Calculated properties

formula & space group & case & method & remark & result \\
\hline
monoclinic Ga2O3 & - & complex of tin at the gallium position and silicon at the gallium position & DFT-HSE06 & shallow levels aren't counted & lowest-energy charge state throughout the bandgap 2 e \\
SrMgNi & Immm & - & DFT-r2SCAN & - & unscreened free-electron (Drude) plasma energy 3.57 eV; minimum unscreened plasma energy over polarizations 2.97 eV; lowest-energy plasmon 6.44 eV; plasmonic figure of merit −ε′/ε″ at 633 nm 0.51; solar absorptance αs (opaque) 38 %; T_vis of a 10 nm film 32 % \\
Ba2Zr2O5 & #123 & - & DFT-r2SCAN & - & volume per atom 16 Å³/atom \\
Sc2CuAg & #123 & - & DFT-r2SCAN & - & D(EF) 0.65 per eV per atom \\
MnFe2Si & Fm-3m & Cr substituting for Mn, 1 in 8 & DFT-r2SCAN & doubtful & electronic DOS in a window of about ±0.4 eV centered on the Fermi energy 0.595 states/eV per atom; DOS spin polarization near EF 73.68 %; net magnetic moment of the simulation cell (spin only) 19 μB; max. atomic spin moment ms 2.798 μB \\
RhPt4 & #87 & - & DFT-r2SCAN & - & net magnetization 0.5 μB/atom \\
CuSi2P3 & Imm2 & holes & r2SCAN + SOC & The undoped crystal's own electrons and holes change the coefficient by 10 μV/K or more up to 10²⁰ per cm³ at 300 K, up to 10²⁰ at 600 K and up to 10²⁰ at 900 K, and the second set's often at heavier doping and lower temperature too. Those values, of which some even have their sign reversed, hang on the overlap, and on giving electrons and holes the same relaxation time. r2SCAN can close a real gap. HSE06 gives these bands a gap of 0.27 eV & thermoelectric power (TEP) at 900 K with doping of 1e+18 per cubic centimetre -39 μV K⁻¹; thermoelectric power (TEP) at 900 K with doping of 1e+19 per cubic centimetre -36 μV K⁻¹; thermoelectric power (TEP) at 900 K with doping of 1e+20 per cubic centimetre -2 μV K⁻¹; thermoelectric power (TEP) at 900 K with doping of 1e+21 per cubic centimetre 58 μV K⁻¹ \\
Sn2CdS3 & #139 & - & PET-OMat-S (machine-learned potential) & - & volume per atom 24 Å³/atom \\
SI2O6 & C2/c & N on O's site, site 8f at 0.22 0.49 0.14 & r2SCAN+rVV10 with HSE06 band edges & - & number of unpaired electrons per defect of charge +1 0.00; number of unpaired electrons per defect of charge 0 1; number of unpaired electrons per defect of charge -1 0.00 \\
La5Si3 deposited on Si (111), with Ge segregation & - & - & DFT-r2SCAN & - & interfacial energy γ -0.17 J m-2 \\
Cs2Sn(PO4)2 & P-3 & - & DFT-r2SCAN & - & electron DOS mass mde 0.59 m0; NC (300 K) 1.1e+19 per cm³; energy separation to the next conduction band 1.19 eV; effective hole mass 11 m0; DOS effective mass m*_DOS (holes) 20 m0; effective density of states for holes at room temperature 2.2e+21 per cm³ \\
LaPtGa2 & #63 & - & DFT-r2SCAN & - & unscreened free-electron (Drude) plasma energy 3.19 eV; minimum unscreened plasma energy over polarizations 2.64 eV; lowest-energy plasmon 13.34 eV; plasmonic figure of merit −ε′/ε″ at 633 nm 0.09; solar absorptance αs (opaque) 43 %; T_vis of a 10 nm film 33 % \\
Na2CdUSe4 & P2/m & - & r2SCAN+rVV10 & - & Cd 4d orbital occupancy per atom 10; occupied Cd 4d band center relative to the valence band maximum -8.73 eV; U 6d orbital occupancy per atom 2.4; U 5f orbital occupancy per atom 2.9; occupied U 5f band center relative to the valence band maximum -0.97 eV; Se 4p orbital occupancy per atom 4.8 \\
C6H11NO3 & #4 & - & DFT-HSE06 & - & calculated bandgap energy 7.0 eV \\
glaserite-type K3ScV2O8 & - & - & r2SCANh & - & calculated largest energy gap near the Fermi level 4.469 eV; calculated highest occupied to lowest unoccupied eigenvalue gap 4.469 eV \\
AmTaO2N & #40 & - & DFT-r2SCAN & - & maximum local spin magnetic moment μ_spin within a sphere 6.09 μB; average spin splitting in the highest 1 eV of occupied states 0.009 eV; mean spin-splitting energy over the first 1 eV of the unoccupied bands 0.023 eV; maximum current spin polarization 16 %; energy difference E_non-AM − EAM between the most stable non-altermagnetic and altermagnetic orders 7.4 meV per magnetic atom \\
crystalline MoNb on top of a-HfO2, with 2 O/nm² at the interface & - & - & r2SCAN with HSE06 band edges & a learned potential made the glass; doubtful & barrier height ΦBp 3.902 eV \\
SrSbF7 & #2 & - & DFT-r2SCAN & - & hole effective mass along the a axis 1.1 m0 \\
SrCuF4 & #88 & - & r2SCAN shifted to the HSE06 gap & - & energy at which direct absorption first reaches 1 per micrometre 5.36 eV; calculated excess of the optical onset over the energy gap 0.00 eV; energy at which direct absorption first reaches 10 per micrometre 5.42 eV; optical absorption coefficient for vertical transitions at a wavelength of 589 nm 0.00 per μm; ideal PCE at 0.5 μm absorber thickness (direct transitions only) 0.0 % \\
TiNb2WN4 & #25 & - & DFT-PBEsol & without LO-TO splitting & maximum zone-center phonon frequency (no LO-TO splitting) 680 cm⁻¹ \\
NaMn2Mo2O10H3 & #12 & - & r2SCAN+U & - & Néel temperature 9.8 K; magnetic transition temperature from mean-field theory (MFT) 26 K; Curie–Weiss θ -20 K; magnon bandwidth 3.2 meV; speed of the fastest magnons 1.7 km s⁻¹ \\
monoclinic SrCrO4 & - & - & DFT-r2SCAN & - & shortest Cr–O distance 1.63 Å; shortest Sr–O distance 2.58 Å \\
Ta2Nb3Hg & #65 & - & vdW-DF-C09 & - & electronic DOS in a window of about ±0.2 eV centered on the Fermi energy 0.939 states/eV per atom \\
MgIn2CrF6 & #139 & - & r2SCAN+U & - & calculated density 4.89 g/cc \\
CuBiO3 & - & (001) film, about 13 Å thick (on the ordered crystal's own axes), with Sb for the outermost Bi & DFT-r2SCAN & - & ionisation energy 6.3 eV \\
KTl & P63/mmc & electrons & r2SCAN + SOC & The undoped crystal's own electrons and holes change the coefficient by 10 μV/K or more up to 10¹⁹ per cm³ at 300 K, up to 10²⁰ at 600 K and up to 10²⁰ at 900 K, and the second set's often at heavier doping and lower temperature too. Those values, of which some even have their sign reversed, hang on the overlap, and on giving electrons and holes the same relaxation time. r2SCAN can close a real gap & (PF/τ)_max (300 K) 18 ×10¹⁰ W/(m K² s); (PF/τ)_max (600 K) 45 ×10¹⁰ W/(m K² s); (PF/τ)_max (900 K) 71 ×10¹⁰ W/(m K² s) \\
ZnTiO3 & #36 & - & DFT-r2SCAN & - & lowest Γ-point phonon frequency excluding acoustic modes (imaginary reported as negative) 48.35 cm⁻¹; ⟨ε∞⟩ 5.485; static refractive index n(0) averaged over directions 2.342 \\
ZnBi2O4 & C2/m & (010) surface, 8.5 Å film & DFT-HSE06 & - & calculated smallest direct gap 3.344 eV \\
Pm-3m KMgF3(100) on Fm-3m CsF(100) & - & - & r2SCAN+rVV10 & - & ideal work of separation (W_sep) 0.445 J m-2; shortest distance across the interface 1.99 Å; interface dipole 1.87 eV \\
HfCoAl2 & Cmcm & - & Ziman's formula (on r2SCAN's electron-phonon coupling, with PBEsol's spin-orbit correction) & - & temperature coefficient of the phonon-limited resistivity at room temperature (r2SCAN, with any spin-orbit correction) 0.370 % per K \\
CoSi (111) [P2_13]/MgAs4 (100) [P4_12_12] interface & - & - & r2SCAN+rVV10 with HSE06 band edges & this method failed a lab check: a barrier's change between two metals on one substrate & barrier height ΦBn 0.76 eV; barrier height ΦBp 0.65 eV \\
PtPdSe4 & #12 & under biaxial strain of +1.5% in the (100) plane & r2SCAN+D3(BJ) & - & a-axis length 11.77 Å; b-axis lattice constant 3.800 Å; unit cell dimension c 6.581 Å; calculated density 8.401 g/cc; average nearest-neighbor distance ⟨dNN⟩ 2.524 Å; shortest bond length from Pt to its first coordination sphere 2.520 Å \\